crystal, space group, theory, unit cell volume (Z = 1) [Å³]
B2 PdAl, Pm-3m, rSCAN, 28.50